First-principles data

Pt3Al (Pm-3m) | r2SCAN | volume of the conventional unit cell (Z = 1) 58.90 Å³
Li9Ti20N30 (C2/m) | r2SCAN | unit-cell volume (118 atoms) 1113 Å³
Sc2(CN2)3 (R-3c) | HSE06 | unit-cell volume (hexagonal axes) 894.3 Å³ | number of atoms in the cell 66 | volume per atom 13.55 Å³
MgCu2SnTe4 (I-42m) | PBEsol | volume of the conventional unit cell (16 atoms) 469.1 Å³